{"compound": "Ge₂ScSbTe₅", "space_group": "Cm", "method": "MACE-MPA-0 (machine-learned potential)", "unit cell volume [Å³]": 564.3, "number of atoms in the cell": 18}
{"compound": "Na₂TcO₄F", "space_group": "I4₁/amd", "method": "r²SCAN", "unit cell volume (32 atoms) [Å³]": 515.8, "volume per atom [Å³]": 16.12}
{"compound": "NaI", "space_group": "Fm-3m", "method": "PBE0", "unit cell volume [Å³]": 273.1, "number of atoms in the cell": 8}
{"compound": "Ce2Sb", "space_group": "I4/mmm", "method": "MACE-MPA-0 (machine-learned potential)", "unit cell volume [Å³]": 351.3, "number of formula units Z": 4}
{"compound": "In₂O₃", "space_group": "Pnma", "method": "SevenNet-0 (machine-learned potential)", "unit cell volume (20 atoms) [Å³]": 257.2}
{"compound": "NaBi4Mg2O4F9", "space_group": "Cmc21", "method": "HSE", "unit cell volume (Z = 4) [Å³]": 1073}
{"compound": "KNb3O8", "space_group": "Cmcm", "method": "optB86b-vdW", "unit cell volume [Å³]": 725.8, "number of formula units Z": 4}
{"compound": "Y₈CN₃", "space_group": "R3̄m", "method": "r²SCAN", "unit cell volume (hexagonal axes) [Å³]": 779.0, "number of atoms in the cell": 36, "volume per atom [Å³]": 21.64}
{"compound": "Mn₃SnGe₂", "space_group": "P6/mmm", "method": "r²SCAN", "unit cell volume [Å³]": 102.5, "number of formula units Z": 1, "volume per atom [Å³]": 17.09}
{"compound": "HfZrCo6B", "space_group": "P4mm", "method": "SevenNet-0 (machine-learned potential)", "remark": "doubtful: it relaxed to a cell whose proportions differ from the given one's by over 8%", "unit cell volume [Å³]": 109.8, "number of formula units Z": 1}
{"compound": "Cd4Co", "space_group": "I4/m", "method": "HSE", "unit cell volume [Å³]": 188.4, "number of formula units Z": 2}
{"compound": "ordered Ba₀.₅Sr₀.₅AgTeF", "space_group": "P4mm", "method": "GGA-PBEsol", "unit cell volume (8 atoms) [Å³]": 183.4, "volume per atom [Å³]": 22.92}
{"compound": "TiNbWAg", "space_group": "Pmmm", "method": "r²SCAN", "unit cell volume [Å³]": 66.90, "number of atoms in the cell": 4}
{"compound": "La₄Ga₃", "space_group": "I4̄3d", "method": "r²SCAN", "unit cell volume [Å³]": 828.5, "number of formula units Z": 4}
{"compound": "SrRhAl2", "space_group": "Cmcm", "method": "r²SCAN", "unit cell volume [Å³]": 353.3, "number of formula units Z": 4}
{"compound": "CrAu₅", "space_group": "Cmmm", "method": "PET-OMat-S (machine-learned potential)", "unit cell volume [Å³]": 209.6, "number of formula units Z": 2}
{"compound": "SrCaIn2Br6", "space_group": "R3", "method": "r2SCAN+rVV10", "unit cell volume (hexagonal axes, 30 atoms) [Å³]": 1075}
{"compound": "FeCo₂Al₄", "space_group": "I4/mmm", "method": "r²SCAN", "unit cell volume (14 atoms) [Å³]": 182.7}
{"compound": "Y2Ga", "space_group": "I4/mcm", "method": "r²SCAN", "unit cell volume [Å³]": 328.7, "number of atoms in the cell": 12}
{"compound": "Cd₆ZnSe₇", "space_group": "R3m", "method": "GGA-PBEsol", "unit cell volume (hexagonal axes) [Å³]": 1146, "number of formula units Z": 3}
{"compound": "Sc3AuGa5", "space_group": "P-62m", "method": "r²SCAN", "unit cell volume [Å³]": 159.6, "number of formula units Z": 1}
{"compound": "CrIr₂", "space_group": "Cmcm", "method": "GGA-PBEsol", "unit cell volume (Z = 4) [Å³]": 157.5}
{"compound": "Ag12AuSb3", "space_group": "Fmm2", "method": "PET-MAD-S 1.6 (machine-learned potential)", "unit cell volume [Å³]": 1207, "number of formula units Z": 4}
{"compound": "brown phase BaNd₂CuO₅", "method": "r²SCAN", "unit cell volume (Z = 2) [Å³]": 263.2}
{"compound": "Sc₂AsTe", "space_group": "P6₃/mmc", "method": "LDA", "unit cell volume (8 atoms) [Å³]": 171.6}
{"compound": "alpha-Li₂IrO₃", "method": "r2SCAN+rVV10", "unit cell volume [Å³]": 211.9, "number of atoms in the cell": 24}
{"compound": "Cd₅SSe₄", "space_group": "R3m", "method": "GGA-PBEsol", "unit cell volume (hexagonal axes) [Å³]": 822.5, "number of formula units Z": 3}
{"compound": "NbWSi₂C₄", "space_group": "P3m1", "method": "r²SCAN", "unit cell volume (Z = 1) [Å³]": 94.80, "volume per atom [Å³]": 11.85}
{"compound": "WV₂C₂", "space_group": "R3̄m", "method": "HSE", "unit cell volume (hexagonal axes) [Å³]": 158.1, "number of atoms in the cell": 15}
{"compound": "Cu₂GeS₃", "space_group": "Cmc2₁", "method": "GGA-PBEsol", "unit cell volume [Å³]": 429.9, "number of formula units Z": 4, "volume per atom [Å³]": 17.91}
{"compound": "GeSi₂O₆", "space_group": "C222", "method": "GGA-PBE", "unit cell volume (18 atoms) [Å³]": 268.4}
{"compound": "ordered CsI₀.₇₅Br₀.₂₅", "space_group": "Im3̄m", "method": "GGA-PBE", "unit cell volume [Å³]": 784.2, "number of atoms in the cell": 16}